{"formula": "BaLaZnRuO6", "sg": "P1, No. 1", "xc": "DFT (r2SCAN)", "volume of the conventional unit cell (10 atoms) [Å³]": 127.9}
{"formula": "VMoSiC3", "sg": "P3m1, No. 156", "xc": "DFT (r2SCAN)", "volume of the unit cell [Å³]": 68.87, "number of formula units Z": 1, "volume per atom [Å³]": 11.48}
{"formula": "cubic calcium difluoride", "xc": "DFT (PBEsol)", "volume of the conventional unit cell [Å³]": 158.5, "number of formula units Z": 4, "volume per atom [Å³]": 13.21}
{"formula": "NaLiMn3O7", "sg": "Fmmm, No. 69", "xc": "PBE+U", "cell volume [Å³]": 1006, "number of formula units Z": 8}
{"formula": "rubidium hexafluorostannate(IV) (Rb2SnF6)", "sg": "P-3m1, No. 164", "xc": "DFT (PBE)", "cell volume V [Å³]": 164.1, "number of atoms in the cell": 9}
{"formula": "Fe14CoPb", "sg": "Cmmm", "xc": "DFT (PBEsol)", "volume of the unit cell [Å³]": 375.3, "number of formula units Z": 2}
{"formula": "WPt3", "sg": "Pm-3m, No. 221", "xc": "N12", "cell volume (Z = 1) [Å³]": 60.69}
{"formula": "SnWSe4", "sg": "P2/m, No. 10", "xc": "rev-vdW-DF2", "volume of the unit cell [Å³]": 143.8, "number of formula units Z": 1, "volume per atom [Å³]": 23.97}
{"formula": "Mn6S4SeTe", "sg": "Cm, No. 8", "xc": "SevenNet-0 (machine-learned potential)", "remark": "not the ground state", "cell volume (Z = 2) [Å³]": 591.0, "volume per atom [Å³]": 24.62}
{"formula": "LiCu2Bi8As", "sg": "P3m1, No. 156", "xc": "rev-vdW-DF2", "unit cell volume (Z = 1) [Å³]": 352.6}
{"formula": "SnGe", "sg": "C2/m, No. 12", "xc": "PET-OMat-S (machine-learned potential)", "volume of the unit cell [Å³]": 479.1, "number of formula units Z": 8}
{"formula": "lutetium stannate (Lu2Sn2O7)", "sg": "C2/m, No. 12", "xc": "SevenNet-l3i5 (machine-learned potential)", "cell volume V [Å³]": 347.4, "number of formula units Z": 2, "volume per atom [Å³]": 15.79}
{"formula": "tungsten digermanide (WGe2)", "sg": "I4/mmm, No. 139", "xc": "DFT (PBE)", "volume of the conventional unit cell [Å³]": 92.74, "number of formula units Z": 2}
{"formula": "Al2B3N5", "sg": "R3m", "xc": "DFT (PBEsol)", "conventional cell volume (hexagonal axes, 30 atoms) [Å³]": 229.9}
{"formula": "Gd2NiRuO6", "sg": "P21/c, No. 14", "xc": "r2SCAN+U", "unit-cell volume (Z = 2) [Å³]": 231.6, "volume per atom [Å³]": 11.58}
{"formula": "ordered Hg0.5Zn0.5Te", "sg": "P-4m2, No. 115", "xc": "DFT (PBEsol)", "conventional cell volume (8 atoms) [Å³]": 248.6}
{"formula": "SrCaFe4Ge4", "sg": "Cmmm, No. 65", "xc": "DFT (r2SCAN)", "unit cell volume [Å³]": 366.0, "number of formula units Z": 2, "volume per atom [Å³]": 18.30}
{"formula": "NaOH", "sg": "P21/c", "xc": "DFT (r2SCAN)", "unit cell volume (12 atoms) [Å³]": 117.2}
{"formula": "Rb2MnOF4", "sg": "Cmcm, No. 63", "xc": "PBE+U", "cell volume V (32 atoms) [Å³]": 602.2, "volume per atom [Å³]": 18.82}
{"formula": "Mo2CuAl5H", "sg": "Pmm2, No. 25", "xc": "DFT (r2SCAN)", "volume of the conventional unit cell [Å³]": 118.4, "number of formula units Z": 1}
{"formula": "Rb5RuO4", "sg": "P4/nmm", "xc": "r2SCAN+rVV10", "unit cell volume [Å³]": 676.2, "number of formula units Z": 2}
{"formula": "In2Ga2Se3Te", "sg": "Cm, No. 8", "xc": "SCAN+rVV10", "unit-cell volume [Å³]": 452.8, "number of formula units Z": 2}
{"formula": "Sb2SC", "sg": "P63/mmc", "xc": "DFT (PBEsol)", "unit cell volume [Å³]": 147.1, "number of atoms in the cell": 8}
{"formula": "Li5Si3", "sg": "R-3m", "xc": "DFT (r2SCAN)", "unit cell volume (hexagonal axes) [Å³]": 776.2, "number of formula units Z": 6}
{"formula": "beta-BiPd", "xc": "DFT (PBE)", "unit-cell volume (Z = 16) [Å³]": 703.4, "volume per atom [Å³]": 21.98}
{"formula": "C19H18O3", "sg": "Cc, No. 9", "xc": "r2SCAN+rVV10", "cell volume [Å³]": 1430, "number of atoms in the cell": 160, "volume per atom [Å³]": 8.940}
{"formula": "TiPd2Ag", "sg": "Pmmn", "xc": "DFT (PBE)", "unit-cell volume (8 atoms) [Å³]": 126.3}
{"formula": "Fe3Pt2Ni5", "sg": "C2/m, No. 12", "xc": "PET-OMat-S (machine-learned potential)", "unit-cell volume [Å³]": 233.4, "number of formula units Z": 2}
{"formula": "BaZrTe3", "sg": "P63/mmc, No. 194", "xc": "PET-MAD-S 1.6 (machine-learned potential)", "unit cell volume (10 atoms) [Å³]": 347.6, "volume per atom [Å³]": 34.76}
{"formula": "MgTl2SiTeSe3", "sg": "Cm, No. 8", "xc": "hybrid DFT (HSE06)", "conventional cell volume (Z = 2) [Å³]": 467.1}
{"formula": "ZrNb2MoGe4", "sg": "R-3m, No. 166", "xc": "DFT (r2SCAN)", "volume of the conventional unit cell (hexagonal axes, Z = 3) [Å³]": 414.6, "volume per atom [Å³]": 17.28}
{"formula": "ReMnAl2", "sg": "P4mm, No. 99", "xc": "DFT (r2SCAN)", "unit-cell volume (Z = 1) [Å³]": 54.36}